MACE-MPA-0 (machine-learned potential) predicts that rhombohedral CdZnSSe in R3m has a volume of the conventional unit cell (hexagonal axes) of 598.4 Å³, a number of formula units Z of 6 and a volume per atom of 24.94 Å³.
DFT (PBE) gives orthorhombic Hf$_{2}$Zr$_{3}$TiC$_{2}$N$_{4}$ in Amm2 a volume of the conventional unit cell of 286.2 Å³ and a number of atoms in the cell of 24.
DFT (PBE) gives rhombohedral Mg$_{3}$Au$_{3}$GaSb in R3m a volume of the conventional unit cell (hexagonal axes, 24 atoms) of 499.3 Å³.
MACE-MPA-0 (machine-learned potential) gives Y2CoAg in P4/mmm a volume of the conventional unit cell of 87.15 Å³ and a number of atoms in the cell of 4.
DFT (PBEsol) predicts that α-quartz SiO2 in P3221 has a volume of the conventional unit cell of 115.4 Å³, a number of formula units Z of 3 and a volume per atom of 12.82 Å³.
DFT (PBEsol) gives zincblende aluminum nitride a volume of the conventional unit cell (Z = 4) of 83.82 Å³.
DFT (r2SCAN) predicts that Cs2KTaS4 in P212121 has a volume of the conventional unit cell of 1100 Å³ and a number of formula units Z of 4.
PET-OMat-S (machine-learned potential) gives rhombohedral RbKBr$_{2}$ in R$\bar{3}$m a volume of the conventional unit cell (hexagonal axes) of 485.9 Å³, a number of formula units Z of 3 and a volume per atom of 40.49 Å³.
DFT-LDA gives WMoC in P3m1 a volume of the conventional unit cell (Z = 1) of 36.12 Å³ and a volume per atom of 12.04 Å³.
MACE-MPA-0 (machine-learned potential) predicts that tetragonal MoFe$_{4}$ in I4/m has a volume of the conventional unit cell (Z = 2) of 124.8 Å³.
MACE-MPA-0 (machine-learned potential) predicts that tetragonal TiCo$_{3}$ in I4/mmm has a volume of the conventional unit cell (Z = 4) of 188.4 Å³ and a volume per atom of 11.77 Å³.
mBEEF predicts that monoclinic CsLiTeBr$_{4}$Cl$_{2}$ in C2 (remark: doubtful: the cell isn't fully relaxed) has a volume of the conventional unit cell of 670.7 Å³ and a number of formula units Z of 2.
r2SCAN+SOC gives tetragonal IrCuZnAl in I$\bar{4}$m2 a volume of the conventional unit cell (8 atoms) of 105.4 Å³.
DFT (r2SCAN) predicts that orthorhombic ordered FeGa$_{0.5}$Al$_{0.5}$ in Pmmm has a volume of the conventional unit cell (16 atoms) of 207.5 Å³.
HISS predicts that tetragonal ScBiTe in P4/nmm has a volume of the conventional unit cell of 161.6 Å³ and a number of formula units Z of 2.
DFT (r2SCAN) predicts that YSc2O4 in Cmcm has a volume of the conventional unit cell of 331.8 Å³ and a number of formula units Z of 4.
PET-OMAD-S (machine-learned potential) gives hexagonal CuIn$_{6}$Sb$_{2}$ in P$\bar{6}$2c a volume of the conventional unit cell (Z = 2) of 454.6 Å³.
MACE-MPA-0 (machine-learned potential) predicts that monoclinic Ba$_{3}$SrO$_{2}$Cl$_{4}$ in Cm has a volume of the conventional unit cell of 591.9 Å³ and a number of formula units Z of 2.
DFT (r2SCAN) predicts that monoclinic Fe$_{4}$ZnGa$_{11}$ in P2/m has a volume of the conventional unit cell (Z = 1) of 250.6 Å³ and a volume per atom of 15.66 Å³.
RPBE gives monoclinic cobalt diphosphide (CoP$_{2}$) in P2$_{1}$/c a volume of the conventional unit cell (Z = 4) of 160.0 Å³.
PET-MAD-S 1.6 (machine-learned potential) gives trigonal MgHgSe$_{2}$ in P3m1 a volume of the conventional unit cell of 112.3 Å³ and a number of formula units Z of 1.
PET-OMat-S (machine-learned potential) predicts that tetragonal CaRu$_{2}$BSn$_{2}$ in P4/mmm has a volume of the conventional unit cell (6 atoms) of 112.0 Å³.
r2SCAN+U gives orthorhombic cupric oxide (CuO) in Pbam a volume of the conventional unit cell of 165.9 Å³, a number of atoms in the cell of 16 and a volume per atom of 10.37 Å³.
DFT (r2SCAN) gives monoclinic Nb$_{3}$Co$_{2}$B$_{6}$ in C2/m a volume of the conventional unit cell of 208.6 Å³ and a number of atoms in the cell of 22.